| compound | space group | theory | remark | heat of formation [eV atom⁻¹] |
|---|---|---|---|---|
| Cr7Ga | I4/mmm | AM05 | doubtful: it includes the strain energy of another functional's geometry | 0.0 |
| MgAsSe3 | R-3 | MACE-MPA-0+D3(BJ) (machine-learned potential) | - | -0.5 |
| Mg3Si(BO3)2(CO3)2 | R-3 | DFT-r2SCAN | - | -2.5 |
| SrAgGa3 | I4mm | DFT-r2SCAN | - | -0.4 |
| Ag5As | Amm2 | DFT-r2SCAN | - | 0.1 |
| LuAl | Pm-3m | DFT (LDA) | - | -0.4 |
| Mg4SnTe5 | Immm | r²SCAN+SOC | doubtful: it includes the strain energy of another functional's geometry | -0.8 |
| C5Cl8F4N2O | C2/c | r²SCAN+rVV10 | - | -0.2 |